Simulation summary

We ran hybrid DFT (HSE06) on AuCr2Se4 (Fd-3m) and found that its calculated electronic band gap is 0.00 eV.
We ran DD-r2SCANH on B2NP (Pmc2_1) (-1.2% isotropic strain within the (100) plane) and found that its calculated electronic band gap is 1.73 eV.
When K2ZnGeS4 (I-4) is calculated with hybrid DFT (HSE06), the calculated electronic band gap is 3.63 eV.
We ran DFT-PBEsol on Sc4SbTe4 (C2/m) ([001] axis strained uniaxially by +1%) and found that its calculated electronic band gap is 0.00 eV.
When PbHgS2 (P21/m) is calculated with r2SCAN+rVV10, the calculated electronic band gap is 0.74 eV.
We ran DFT (r2SCAN) on KNa2LiH4 (Cmcm) and found that its calculated electronic band gap is 4.29 eV.
When RbNaCdTe2 (Cccm) is calculated with hybrid DFT (HSE06), the calculated electronic band gap is 2.26 eV.
We ran hybrid DFT (HSE06) on C10H10N2O2S (Cc) and found that its calculated electronic band gap is 4.31 eV.
We ran hybrid DFT (HSE06) on SrLaCu2O4 (Pmma) and found that its calculated electronic band gap is 2.80 eV.
We ran hybrid DFT (HSE06) on LaLuV2O8 (I-4m2) (-1.6% biaxial strain in the (100) plane) and found that its calculated electronic band gap is 4.47 eV.
When Rb2MnCl4 (I4/mmm) is calculated with hybrid DFT (HSE06), the calculated electronic band gap is 5.40 eV.
When Lu3Ti4O12 (Pnma) is calculated with r2SCAN+U, the calculated electronic band gap is 0.95 eV.
We ran rVV10 on C4H5N3O2 (P1) and found that its calculated electronic band gap is 2.01 eV.
We ran TASK on Ga3AlP3As (Amm2) and found that its calculated electronic band gap is 2.22 eV.
When YRuGa5 (P4/mmm) is calculated with DFT (r2SCAN), the calculated electronic band gap is 0.00 eV.
When Li5PuO5 (C2/m) is calculated with r2SCAN+U, the calculated electronic band gap is 1.98 eV.